r2SCAN+rVV10 predicts that tetragonal TaNbSe (P4/nmm) has a lightness in the CIE L*a*b* color space of 75, a color coordinate a* of 1, a b* (CIELAB color) of 8 and a metric chroma C*ab of 8.

r²SCAN gives cubic Mo3Ni3C (Fd-3m) (remark: metallic, and in good metals electrons carry most of the heat) a K/G of 2.34, a longitudinal speed of sound of 6.85 km/s, a speed of sound (transverse waves) of 3.57 km/s, a mean sound speed of 4.00 km/s, a θD of 522 K and a glass limit of κ_lat of 1.5 W m⁻¹ K⁻¹.